DFT results

## Sn2Mn4Ca (P42/mnm)
r²SCAN results
volume of the conventional unit cell: 290.1 Å³
number of formula units Z: 2